DFT results

Within SevenNet-0 (machine-learned potential), HfRuRhIn (F-43m, cubic) is found to have a lowest ω_opt(Γ) (< 0 if imaginary) of 77.21 cm^-1.